We ran r2SCAN+rVV10 on C21H16N2 in P-1, no. 2 and found that its shortest H–N distance is 1.01 Å, its shortest C–H distance is 1.08 Å, its shortest C–N distance is 1.16 Å and its minimum C–C interatomic distance is 1.38 Å.
When CsBa5Ti17NbSb24 in Fmm2, no. 42 is calculated with r2SCAN+rVV10, the mass density is 6.48 g/cc.
When C15H13ClN4O4 in P-1 is calculated with HSE06 hybrid DFT, the theoretical direct band gap is 3.70 eV and the theoretical band gap with SOC is 3.64 eV.
When GeHf3O8 in P2/m, no. 10 is calculated with HSE06+BSE, the binding energy of the first direct exciton is 0.516 eV and the refractive index at λ = 589 nm from the Bethe–Salpeter equation is 2.086.
When an As dopant on a Si site (AsSi) in gamma-dicalcium silicate in Pnma, no. 62 is calculated with HSE06 hybrid DFT, the (-1/+1) level relative to the valence band maximum is 4.02 eV and the (-1/+1) level's depth below the conduction band minimum is 1.93 eV.
When Ca2Pt2Ge in C2/c, no. 15 is calculated with r2SCAN meta-GGA, the stiffness coefficient c44 is 30.0 GPa, the stiffness coefficient c55 is 44.9 GPa, the stiffness coefficient c66 is 52.6 GPa, the stiffness coefficient c15 is -13.5 GPa, the stiffness coefficient c25 is 4.6 GPa and the stiffness coefficient c35 is -16.0 GPa.
We ran r2SCAN+rVV10 with HSE06 band edges on a vacancy on the N sublattice (VN) in C11H13ClN2O2 in P21, no. 4 (Wyckoff position 2a at (0.15, 0.18, 0.61), chemical potentials set by the host's decomposition phases) (remark: further charges may be stable) and found that its formation energy E_f of the defect with charge 0 for a Fermi level at the top of the valence band is 2.67 eV and its formation energy E_f of the defect with charge -1 for a Fermi level at the top of the valence band is 5.76 eV.
We ran r2SCAN+rVV10 on TaSb2 (20-1) (C2/m) deposited on CdSe (110) (F-43m) and found that its shortest nearest-neighbour distance across the interface is 2.76 Å and its interface dipole barrier is 0.0358 eV.